| formula | space group | case | theory | remark | result | experiment |
|---|---|---|---|---|---|---|
| Er3CuSnS7 | P63 | Mg on Cu's site, in the growth that favours it most | r²SCAN with HSE06 band edges | further charges may be stable | charge-state +1 formation energy (E_F at the VB maximum) -0.29 eV; charge-state -1 formation energy (E_F at the VB maximum) 3.84 eV | - |
| non-crystalline SiO2–Al2O3–TiO2 (57.1 mol% SiO2, 14.3 mol% Al2O3, 28.6 mol% TiO2) | - | - | r²SCAN+rVV10 | a learned potential made the glass | density d 2.66 g cm⁻³ | - |
| Li4BiRhO6 | C2 | - | r²SCAN shifted to the HSE06 gap | - | calculated optical absorption onset relative to E_g 0.27 eV; direct absorption edge (α = 10 μm⁻¹) 2.71 eV; absorption coefficient at 589 nm from direct transitions 0.00 per μm; ideal solar conversion efficiency of a 0.5 micron thick PV cell without phonon-assisted absorption 10.8 % | - |
| CaHfSb2 | R3m | - | r²SCAN+rVV10 | - | unscreened free-electron (Drude) plasma energy 2.79 eV; minimum unscreened ħω_p over polarizations 2.61 eV; energy of the lowest plasmon mode 14.67 eV; α_s (opaque sample) 57 %; luminous transmittance T_lum for a 10 nm thin film 42 %; energy width ΔE of the hyperbolic window 0.00 eV | - |
| NaErO2 | C2/c | magnesium replacing erbium, site 4e at 0 0.31 0.25, in the growth that favours it most | r²SCAN with HSE06 band edges | further charges may be stable | formation energy (E_F = E_g/2) -0.50 eV | - |
| SrNi3Ge2 | P63/mmc | (0001) surface, ending in Ge over Ni | r²SCAN | - | work function Φ 4.94 eV | - |
| In4Al2NP5 | Pm | - | MACE-MPA-0 (machine-learned potential) | - | lowest q = 0 optical phonon frequency ν_opt (minus sign if imaginary) 55.69 cm⁻¹ | - |
| Li4UO5 | I4/m | ion: H, by: interstitial, directions: 3 | r²SCAN (on a learned potential's structures, which DFT didn't relax again where its forces were small, with any size correction from that potential's own relaxations) | - | migration energy E_m for 3D diffusion of H_i 0.36 eV | - |
| In(101) on TaC(001) (rock salt structure) | - | - | r²SCAN+rVV10 | - | work of separation 1.20 J m-2; min(W_sep, 2γ_metal) 1.03 J m-2; angle of contact 0 °; interfacial separation 2.73 Å | - |
| ordered Ta0.5Nb0.5CuAl | Amm2 | (010) face | r²SCAN | - | surface energy σ 2.48 J m-2 | - |
| Ag2HgSnS2Te2 | Fmm2 | - | HSE06 | - | electron effective mass 0.08 m_e | - |
| GdIrAl2 | Cmcm | - | r²SCAN | - | bulk modulus B_0 98 GPa | - |
| Gd2HfO5 | Pnma | - | r²SCAN | - | hafnium electric field gradient (V_zz) -23.1 ×10²¹ V/m²; Hf quadrupolar asymmetry parameter η_Q 0.56; Hf quadrupolar coupling constant C_Q (absolute value) 1885 MHz; highest-frequency Hf NQR line 391 MHz | - |
| NaNiO2 | Pmmn | (010) surface, 4.5 Å film | PBEsol+DMFT | - | calculated E_g 0.84 eV | - |
| Rb3Ac2ScS6 | C2/m | - | r²SCAN+rVV10 | - | electron effective mass 0.72 m_e | - |
| C13H10BrNO2 | P-1 | - | HSE06 | - | calculated lowest direct bandgap 3.07 eV; calculated band-gap energy (incl. SOC) 3.04 eV | - |
| Ba2PtZn | Amm2 | - | r²SCAN | - | density of states within about 0.2 eV of the Fermi energy 0.700 states/eV per atom; mean carrier speed at the Fermi energy 3.633 10⁵ m/s; orientationally averaged unscreened plasma frequency 3.051 eV; bulk resistivity × MFP, directional mean 24.03 10⁻¹⁶ Ω m² | - |
| CuLuSe2 | P3m1 | on the lattice of CuGaSe2 | r²SCAN | - | lowest q = 0 optical phonon frequency ν_opt (minus sign if imaginary) 46.38 cm⁻¹ | - |
| Ir2Ag3 | R-3m | - | HSE12s | - | lowest q = 0 optical phonon frequency ν_opt (minus sign if imaginary) 35.35 cm⁻¹ | - |
| Na2PuO3 | C2/c | - | r²SCAN | - | DOS effective mass m_d* of the conduction band 9.6 m_e; effective DOS N_c (T = 300 K) 7.5e+20 per cm³; energy offset of the next same-spin conduction band 0.00 eV; ΔE from CBM to opposite-spin CBM 1.22 eV; hole mass 3.4 m_e; valence band DOS mass 5.5 m_e | - |
| Kr | Fm-3m | at 4 GPa | CHGNet 0.3.0+D3(BJ) (machine-learned potential) | - | bulk modulus B_0 16 GPa | Kr (fcc, Fm-3m) at ambient pressure: bulk modulus 3.5 GPa |
| Mg2AgGaAl | P21/m | - | r²SCAN | - | volume-normalised absorption cross-section of a small spherical particle in water over 400–700 nm 7.6 μm²/μm³; volume-normalised absorption cross-section of a small spherical particle in water over 700–1350 nm 3.8 μm²/μm³ | - |
| PtCu3 | Pm-3m | +3% uniaxial strain along [110], other dimensions held | BLYP | - | lowest q = 0 optical phonon frequency ν_opt (minus sign if imaginary) 95.40 cm⁻¹ | - |
| Pb3ZrTi2O9 | Pmm2 | nitrogen replacing oxygen, site 1c at 0.5 0 0.65 | r²SCAN with HSE06 band edges | - | number of unpaired electrons per defect of charge +3 0.00; number of unpaired electrons per defect of charge +2 1; number of unpaired electrons per defect of charge +1 0.00; number of unpaired electrons per defect of charge -1 0.00 | - |
| Bi3GaS6 | Cmc21 | - | r²SCAN+rVV10 | - | per-axis rms displacement of Bi atoms from equilibrium at 0 K 0.040 Å; per-axis rms displacement of Ga atoms from equilibrium at 0 K 0.045 Å; per-axis rms displacement of S atoms from equilibrium at 0 K 0.055 Å | - |
| GaAl2BP4 | R3m | +1.2% biaxial strain in the (0001) plane | PBEsol | - | strain energy E_s 3.137 meV/atom; average in-plane stress (tensile positive) 2.273 GPa | - |
| orthorhombic MnAl6 | - | isolated Ca solute atom | r²SCAN | it replaces Al | enthalpy of solution at saturation 1.99 eV; ΔV 19.0 Å³ per solute atom | - |
| K2Ni(SO4)2·6H2O | P21/c | (010) face, O termination above H, from the bulk band edges | r²SCAN+U | - | conduction band minimum below the vacuum level 1.78 eV | - |
| VSn2PtS8 | Cm | 2D form, 2 layers | LDA | doubtful | surface ionization potential (IP) 5.99 eV | - |
| Ti2Nb3B2 | Pmmn | spin-orbit: if heavy | linear response in r²SCAN | - | λ 0.83 | - |
| Na3As | P63/mmc | (10-11) face, Na termination above 2 Na | r²SCAN | - | change in distance of the outermost Na atoms from the slab midplane on relaxation -0.36 Å | - |
| AlAsS3 | C2/m | - | r²SCAN + spin-orbit coupling | - | valence-band spin-splitting energy 0.00 meV; valence-band spin-splitting strength α_v 0.00 eV Å; spin splitting Δ_CB 0.00 meV; spin-splitting coefficient α_CB 0.00 eV Å | - |